Within Boltzmann equation in r2SCAN, CsHfO(BO₃) (space group P6̄2m, #189) (temperature: 300) is found to have a mean lattice thermal conductivity at 300 K by the Boltzmann equation in r2SCAN of 4.58 W/(m K), a lattice thermal conductivity in r2SCAN at 300 K in the worst direction of 3.49 W/(m K), a ratio of the lattice thermal conductivity in r2SCAN at 300 K in the best direction to that in the worst of 1.9, a mean width of the phonons, as a share of their frequency, in r2SCAN at 300 K of 1.7 % and a share of the lattice thermal conductivity that is tunnelling between modes at 300 K by the Boltzmann equation in r2SCAN of 7 %.

Within Boltzmann equation in r2SCAN, O3-NaRhO₂ (space group R3̄m, #166) (temperature: 300, grain: 20) is found to have a mean lattice thermal conductivity at 300 K by the Boltzmann equation in r2SCAN of 39.19 W/(m K), a lattice thermal conductivity in its worst direction at 300 K by the Boltzmann equation in r2SCAN of 9.13 W/(m K), a ratio of the best direction's lattice thermal conductivity to the worst's at 300 K by the Boltzmann equation in r2SCAN of 5.94, a mean width of the phonons, as a share of their frequency, at 300 K by the Boltzmann equation in r2SCAN of 1.0 %, a share of the lattice thermal conductivity that is tunnelling between modes at 300 K by the Boltzmann equation in r2SCAN of 0.0 % and a lattice thermal conductivity in r2SCAN at 300 K in grains of 20 nm of 11.2 W/(m K).

Within Boltzmann equation in r2SCAN, LiTaS2 (space group R3m) (temperature: 300) is found to have a mean lattice thermal conductivity at 300 K by the Boltzmann equation in r2SCAN of 10.19 W/(m K).

V2O5 (space group C2/m) (temperature: 300) was studied in Boltzmann equation in r2SCAN+rVV10, where its mean lattice thermal conductivity at 300 K by the Boltzmann equation in r2SCAN equals 4.35 W/(m K). As measured, V2O5 (Pmmn) has a thermal conductivity of 4.4 W/(m K) (298 K).